DFT results

r²SCAN+rVV10 predicts that P2_1/c Pt5Se4(001)/Pnma SrSnO3(001) has a minimum atom–atom distance between film and substrate of 2.14 angstrom and an interface dipole barrier of 0.78 eV.